Computed values

CoFe3Cr2(PO4)6 (R3, rhombohedral) was studied in DFT-HSE06, where its calculated energy gap equals 3.00 eV.
Sr3Fe2TiO9 (P-3m1, trigonal) was studied in DFT-HSE06, where its calculated energy gap equals 0.00 eV.
SrYNiO4 (I4mm) was studied in DFT-HSE06, where its calculated energy gap equals 0.00 eV.
Ag3Cd2F7 (I4/mmm, tetragonal) (at a pressure of 16 GPa) was studied in DFT-HSE06, where its calculated energy gap equals 2.61 eV.
Within DFT-r2SCAN, CaW2O6 (Pmn21) is found to have a calculated energy gap of 0.00 eV.
Within optB86b-vdW, SrY2F8 (C2/m, monoclinic) (-1.5% strain applied along the [001] axis) is found to have a calculated energy gap of 7.15 eV.
Within DFT-PBEsol, ordered Ba0.5Ca0.5AgAs (P-3m1, trigonal) (-1% isotropic strain within the (11-20) plane) is found to have a calculated energy gap of 0.00 eV.
Within DFT-HSE06, La2Hf3O9 (C2/m) is found to have a calculated energy gap of 5.21 eV.
KYNb6F18 (R3, rhombohedral) was studied in DFT-HSE06, where its calculated energy gap equals 2.23 eV.
Within G₀W₀@r²SCAN, chalcopyrite CdGeP2 (I-42d) (on the r2SCAN structure) is found to have a calculated energy gap of 1.70 eV. When it is measured, the band gap is 1.72 eV (chalcopyrite, 298 K, direct).
Within DFT-HSE06, ordered AlAs0.4Sb0.6 (R-3m, rhombohedral) (+2% strain applied along the [0001] axis) is found to have a calculated energy gap of 0.00 eV.
YAgSe2 (001) (P2_12_12_1, orthorhombic) (13.6-Å-thick slab) was studied in HSE03, where its calculated energy gap equals 2.00 eV.